Simulation summary

formula  space group  theory  remark  result
Fm$\bar{3}$m Na$_2$O(111) grown on Fm$\bar{3}$m Li$_2$S(111)  -  r2SCAN+rVV10  -  separation work 1.16 J/m²; smallest cross-interface atomic separation 1.90 Å; interface dipole -0.963 eV
BaSn  Cmcm  PBEsol+SOC  -  ħω_p,a 1.8 eV; ħω_p,b 1.0 eV; plasma energy along the c axis 2.4 eV
NiNb  Pm$\bar{3}$m  GGA-PBEsol  -  average volume per atom 14.1 Å^3/atom
Pt$_3$STe$_3$Se$_2$  R3  rVV10  -  compression modulus 59 GPa
La$_4$FeZn$_3$  P4/mmm  r²SCAN  -  theoretical density 6.43 g cm⁻³
Nb$_5$MoSn$_2$  P$\bar{4}$m2  GGA-PBEsol  -  compression modulus 187 GPa
TiCo6Al5  Cmmm  r²SCAN  -  log-log slope of magnetic moment versus volume 2.80; bulk modulus 177 GPa
Fd$\bar{3}$m LaRh$_2$(110) grown on F$\bar{4}$3m AlP(110)  -  r2SCAN+rVV10  -  smallest cross-interface atomic separation 2.30 Å; interface dipole -0.73 eV
Sc$_2$AuAl$_3$  Pmm2  r²SCAN  -  Drude plasma energy ħΩ_p 4.11 eV; RMS Fermi velocity 4.53 ×10⁵ m/s; ρ·λ 14.7 ×10⁻¹⁶ Ω m²; lowest Drude plasma frequency 3.30 eV; maximum plasma frequency 5.03 eV; figure of merit ρλ along the optimal transport axis 10.8 ×10⁻¹⁶ Ω m²
Ba$_2$Ca$_3$Si$_2$N$_6$  C2/m  r²SCAN  -  theoretical E$_{gap}$ 2.15 eV
bismuth selenide  P2$_1$/m  r2SCAN+SOC  The undoped crystal's own electrons and holes change the coefficient by 10 μV/K or more up to 10¹⁹ per cm³ at 600 K and up to 10²⁰ at 900 K, and the second set's often at heavier doping and lower temperature too. Those values, of which some even have their sign reversed, hang on the gap, and on giving electrons and holes the same relaxation time. r2SCAN usually makes a gap too narrow. HSE06 gives these bands a gap of 0.62 eV  Seebeck coeff. (intrinsic, 3rd most conductive direction, 300 K) -679 uV/K; Seebeck coeff. (intrinsic, 3rd most conductive direction, 600 K) -302 uV/K; Seebeck coeff. (intrinsic, 3rd most conductive direction, 900 K) -168 uV/K
LaSiO3F  P-62c  r²SCAN  -  mean La Bader volume 17.3 Å³; mean Si Bader volume 2.8 Å³; mean O Bader volume 15.2 Å³; mean F Bader volume 13.1 Å³